Simulation summary

K₂FeGeO₄ [I-4, No. 82] was studied in r²SCAN+U, where its total spin moment equals 0.00 μB per formula unit.
Within r²SCAN, In₂GeS [I-42d, No. 122] is found to have a net magnetic moment of 0.00 μB/formula unit.
Within r²SCAN, Y₂NpRu₃ [P6₃/mmc, No. 194] is found to have a total spin moment per formula unit of 0.00 μB.
Within GGA-PBE, L21 LuCu₂In is found to have a net magnetic moment of 0.00 μB per formula unit.
Ag₉Sb₈O₂₄ [Pm, No. 6] was studied in r²SCAN, where its magnetic moment equals 0.00 μB/formula unit.
Within GGA-PBE, Ta₂FeB₂ [P4/mbm, No. 127] (remark: other calculations of this phase find no net moment) is found to have a magnetic moment of 1.69 μB per formula unit.
Na₄BaO₃ [P3m1, No. 156] was studied in GGA-PBEsol, where its total spin moment per formula unit equals 0.00 μB.
Y₃CoAl₃Ge₂ [P-62m, No. 189] was studied in r²SCAN, where its net moment per formula unit equals 0.00 μB.
Be2TeSe [I-42d] was studied in r²SCAN, where its total magnetic moment per formula unit equals 0.00 μB.